* In-Ga-Bi compound InGaBi [P2<sub>1</sub>/m]: r2SCAN+rVV10 crystal density 8.41 g/cm³
* SrCa3Sn4O12 [Pm]: r2SCAN+rVV10 crystal density 5.81 g/cm³, E<sub>hull</sub> (compound itself excluded from the hull) 8 meV/atom, cohesion energy 5.40 eV/atom
* MgGa<sub>2</sub>C<sub>2</sub> (magnesium gallium carbide) [P-6]: DFT-r2SCAN crystal density 4.06 g/cm³, E<sub>hull</sub> (compound itself excluded from the hull) 37 meV/atom, cohesion energy 4.58 eV/atom, density of states at the Fermi level 0.15 per eV per atom
* amorphous Zr<sub>0.39</sub>Hf<sub>0.35</sub>Ti<sub>0.17</sub>La<sub>0.09</sub>O<sub>1.96</sub>: r2SCAN+rVV10 (remark: a learned potential made the glass) volumetric mass density 6.73 g/cm³
* Nb-Ir-Ga compound NbIrGa<sub>5</sub> [P4/mmm]: DFT-r2SCAN crystal density 9.197 g/cm³, average nearest-neighbour interatomic distance 2.598 Å, lattice parameter along the a axis 4.207 Å, cell length c 6.464 Å, average of the 14 shortest interatomic distances from the Nb site 2.912 Å
* MgSi<sub>5</sub>P<sub>2</sub> [P-4m2]: r2SCAN+rVV10 crystal density 2.30 g/cm³, E<sub>hull</sub> (compound itself excluded from the hull) 62 meV/atom, cohesion energy 4.32 eV/atom
* BaCu<sub>4</sub>O<sub>4</sub> (barium copper oxide) [P4/nbm]: DFT-r2SCAN crystal density 5.68 g/cm³
* Sc-Fe-Bi compound Sc<sub>12</sub>Fe<sub>6</sub>Bi [Im-3]: DFT-r2SCAN crystal density 4.73 g/cm³